intermetallic MnCo (space group P4/mmm) / GGA-PBEsol / largest atomic moment 2.13 μB / magnetisation 0.00 T / size of the spin polarisation at Fermi level 0.00 %
CoNiGeO4 (space group Imma) / r2SCAN+U / largest atomic moment 2.61 μB / magnetisation 0.00 T / lead of parallel spins over the best other order -2 meV per magnetic atom
manganese iron silicide (Mn2Fe3Si) (space group P63/mmc) / r²SCAN (remark: the magnetic order is undecided) / largest atomic moment 3.74 μB / magnetisation 0.00 T / size of the spin polarisation at Fermi level 0.00 % / lead of parallel spins over the best other order -14 meV per magnetic atom
vanadium manganese silicide (V2MnSi6) (space group C222) / r²SCAN (remark: the magnetic order is undecided) / largest atomic moment 1.19 μB / magnetisation 0.10 T / size of the spin polarisation at Fermi level 83 % / lead of parallel spins over the best other order 20.6 meV per magnetic atom
intermetallic Fe3Co4 (space group I4/mmm) / r²SCAN / largest atomic moment 2.88 μB / magnetisation 2.32 T / size of the spin polarisation at Fermi level 66 % / lead of parallel spins over the best other order 94 meV per magnetic atom
gadolinium titanium niobium oxide (Gd9Ti6NbO28) (space group Pm) / r²SCAN (remark: the magnetic order is undecided) / largest atomic moment 6.86 μB / magnetisation 0.15 T / lead of parallel spins over the best other order -3 meV per magnetic atom
molybdenum pentoxide (space group P-1) / HSE / largest atomic moment 1.32 μB / magnetisation 0.00 T / lead of parallel spins over the best other order -32 meV per magnetic atom
sodium strontium ruthenium oxide (NaSr3RuO6) (space group R-3c) / r²SCAN / largest atomic moment 1.58 μB / magnetisation 0.00 T / lead of parallel spins over the best other order -21 meV per magnetic atom
barium nickel iridium oxide (Ba2NiIrO6) (space group R-3m) / r²SCAN (remark: the magnetic order is undecided) / largest atomic moment 1.76 μB / magnetisation 0.26 T / lead of parallel spins over the best other order -23 meV per magnetic atom
intermetallic VZn (space group P4/mmm) / r²SCAN / largest atomic moment 1.64 μB / magnetisation 0.00 T / size of the spin polarisation at Fermi level 0.00 % / lead of parallel spins over the best other order -179 meV per magnetic atom
Ni3Rh5 (space group P-6m2) / r²SCAN / largest atomic moment 1.05 μB / magnetisation 0.76 T / size of the spin polarisation at Fermi level 42 % / lead of parallel spins over the best other order 9 meV per magnetic atom
Fe6In7GaO21 (space group Pm) / r2SCAN+U / largest atomic moment 3.88 μB / magnetisation 0.00 T / lead of parallel spins over the best other order -171 meV per magnetic atom